First-principles data

r²SCAN predicts that Cd4Be3Si3O12Te (P-43n, no. 218) has a mean Bader charge (Cd) of 1.18 e, a mean Bader charge (Be) of 1.77 e, a mean Bader charge (Si) of 3.32 e, a mean Bader charge (O) of -1.62 e and a mean Bader charge (Te) of -0.59 e.